DFT results

r²SCANh gives double perovskite Ca2ScTaO6 a unit cell volume of 242.6 Å³ and a number of formula units Z of 2.
AM05 predicts that B2 ScCd has a unit cell volume of 41.75 Å³, a number of formula units Z of 1 and a volume per atom of 20.88 Å³.
r2SCAN gives In2 N3 Sc2 in P-3m1 a unit cell volume of 106.3 Å³ and a number of atoms in the cell of 7.
r2SCAN gives Ba1 Ga1 O3 Sc1 Sn1 Sr1 in P4/nmm a unit cell volume (Z = 2) of 302.9 Å³.
HSE06+D3 predicts that I1 O1 Y1 in Pmmn has a volume of the unit cell (6 atoms) of 163.7 Å³ and a volume per atom of 27.29 Å³.
r2SCAN gives Al1 As1 Bi1 P1 in P3m1 a cell volume (12 atoms) of 332.1 Å³.
r2SCAN gives NiCuSb2 in P-3m1 a unit cell volume of 73.12 Å³ and a number of formula units Z of 1.
HISS predicts that Ag1 Al1 Sc1 Y1 in F-43m has a conventional cell volume (16 atoms) of 354.6 Å³.
MACE-MPA-0 (machine-learned potential) gives Ni2GeSi in Pmm2 a unit-cell volume of 49.48 Å³, a number of atoms in the cell of 4 and a volume per atom of 12.37 Å³.
PBEsol gives Br3 Cd1 P1 Zn2 in Pm a volume of the conventional unit cell (7 atoms) of 189.8 Å³.
PBEsol gives Ca1 O3 Ti1 in P4mm a unit cell volume (5 atoms) of 58.36 Å³ and a volume per atom of 11.67 Å³.
r2SCAN gives Hf3Zr3NiSb2 in P-62m a unit cell volume (Z = 1) of 188.4 Å³.
r2SCAN predicts that LaBi2O4I in P4/mmm has a unit cell volume (8 atoms) of 157.3 Å³.
LDA predicts that Sc4YN5 in Immm has a volume of the unit cell (Z = 2) of 231.0 Å³.
r²SCAN+rVV10 predicts that P1 S3 Sn1 in R-3 has a cell volume V (hexagonal axes, Z = 6) of 719.4 Å³.
MACE-MPA-0 (machine-learned potential) predicts that As2 Ga4 P1 Sb1 in R3m has a unit-cell volume (hexagonal axes) of 585.0 Å³, a number of formula units Z of 3 and a volume per atom of 24.38 Å³.
MACE-MPA-0 (machine-learned potential) predicts that Cd1 O4 Pb1 Zn1 in P2/m has a unit-cell volume (14 atoms) of 187.2 Å³.
PBEsol gives Li1 P1 Rh1 Y1 in F-43m a volume of the conventional unit cell of 241.8 Å³ and a number of formula units Z of 4.
r2SCAN predicts that Al1 O3 Sc1 in Imma has a unit cell volume of 189.8 Å³, a number of atoms in the cell of 20 and a volume per atom of 9.490 Å³.
r²SCAN+rVV10 predicts that Sb4 Ta3 in C2/m has a unit cell volume (42 atoms) of 891.7 Å³.
PET-OMat-S+D3(BJ) (machine-learned potential) gives Bi1 S2 Sb3 Te4 in Pm a unit cell volume of 296.0 Å³ and a number of formula units Z of 1.
r2SCAN predicts that Na2SrCo(PO4)2 in P21/c has a unit cell volume (Z = 4) of 649.6 Å³ and a volume per atom of 11.60 Å³.
LDA predicts that B2 In1 Mn2 in Cmmm has a volume of the unit cell (Z = 2) of 99.25 Å³ and a volume per atom of 9.925 Å³.
MACE-MPA-0 (machine-learned potential) gives Sc2CO in P-6m2 a volume of the unit cell of 55.12 Å³ and a number of atoms in the cell of 4.
r2SCAN gives SrSCl in Immm a unit cell volume (Z = 4) of 332.4 Å³ and a volume per atom of 27.70 Å³.
PBEsol predicts that K1 Sb1 Zn1 in P-6m2 has a unit-cell volume (3 atoms) of 92.35 Å³ and a volume per atom of 30.78 Å³.
r2SCAN predicts that Rh2CuSi in Fm-3m has a cell volume V of 199.1 Å³ and a number of atoms in the cell of 16.
r2SCAN gives trigonal GeSb4Te7 a unit cell volume (12 atoms) of 394.2 Å³ and a volume per atom of 32.85 Å³.
r²SCAN+U gives Ni5V2O8 in Immm a cell volume V of 291.9 Å³ and a number of formula units Z of 2.
r²SCAN+rVV10 gives Br6 Ni1 Rb2 in P2_1/m a unit cell volume (18 atoms) of 611.6 Å³.
MACE-MPA-0 (machine-learned potential) predicts that Ag2 Cu1 Sn1 in Pmn2_1 has a volume of the conventional unit cell (Z = 2) of 142.3 Å³ and a volume per atom of 17.78 Å³.
r²SCAN+D4+SOC predicts that MgSiF6 in R-3 has a volume of the conventional unit cell (hexagonal axes) of 263.0 Å³ and a number of atoms in the cell of 24.